bcc Mo by WC → D(E) averaged from about 0.4 eV below to about 0.4 eV above E$_F$ 0.649 states/eV per atom